DFT results

At the HSE06 level, FeCo4Ge [C2/m] shows a total magnetic moment per formula unit of 10.19 μB.

At the r2SCAN+rVV10 level, LaBiF$_6$ [No. 38] shows a total magnetic moment per formula unit of 0.00 μB.

According to WC, CoFeB2 [Amm2] (remark: other calculations of this phase find no net moment) has a total magnetic moment per formula unit of 0.85 μB.

At the r2SCAN+rVV10 level, PtTe [No. 194] shows a total magnetic moment per formula unit of 0.00 μB.

According to r2SCAN+U, Li$_{21}$Co$_{11}$O$_{32}$ [No. 5] has a total magnetic moment per formula unit of 0.00 μB.

At the LDA level, Co$_4$Ru$_3$Al [No. 8] (remark: another spin order may be lower) shows a total magnetic moment per formula unit of 4.10 μB.

At the PBE+D3(BJ) level, MnBiSbTe$_4$ [No. 160] (remark: another spin order may be lower) shows a total magnetic moment per formula unit of 5.00 μB.

At the r2SCAN level, CrFeNi$_2$ [No. 51] shows a total magnetic moment per formula unit of 0.00 μB.

At the r2SCAN level, ScMg$_6$In$_3$B$_8$ [No. 187] shows a total magnetic moment per formula unit of 0.00 μB.

At the PBE level, La2Ni2ZnB2 [C2/c] shows a total magnetic moment per formula unit of 0.00 μB.

At the r2SCAN+rVV10 level, cesium nitrate [No. 167] shows a total magnetic moment per formula unit of 0.00 μB.

At the LDA+SOC level, TaRuCoAl [No. 216] (remark: other calculations of this phase find no net moment) shows a total magnetic moment per formula unit of 0.66 μB.

At the r2SCAN level, PdNi$_2$Zn [No. 123] (remark: another spin order may be lower) shows a total magnetic moment per formula unit of 1.34 μB.

At the r2SCAN level, MgMn$_{10}$N$_8$ [No. 12] shows a total magnetic moment per formula unit of 0.00 μB.

According to r2SCAN, MoIrSi [No. 62] has a total magnetic moment per formula unit of 0.00 μB.

At the r2SCAN level, YRhSb [No. 186] shows a total magnetic moment per formula unit of 0.00 μB.

According to r2SCAN+rVV10, Ba2Sr2As2O [I4/mmm] has a total magnetic moment per formula unit of 0.00 μB.

At the r2SCAN level, Ni$_3$InSnS$_2$ [No. 10] shows a total magnetic moment per formula unit of 0.00 μB.

At the OFR2 level, L12 PtNi$_3$ [No. 221] shows a total magnetic moment per formula unit of 2.51 μB.

According to r2SCAN, Sr$_4$Nb$_5$O$_{15}$ [No. 12] has a total magnetic moment per formula unit of 0.00 μB.

According to r2SCAN, SrCa$_2$(O$_2$)$_3$ [No. 194] has a total magnetic moment per formula unit of 0.00 μB.

At the r2SCAN level, HfNb$_3$C$_3$ [No. 221] shows a total magnetic moment per formula unit of 0.00 μB.

At the r2SCAN+rVV10 level, vacancy-ordered double perovskite Rb$_2$ZrI$_6$ shows a total magnetic moment per formula unit of 0.00 μB.

According to r2SCAN, BaSb2O6 [P-31m] has a total magnetic moment per formula unit of 0.00 μB.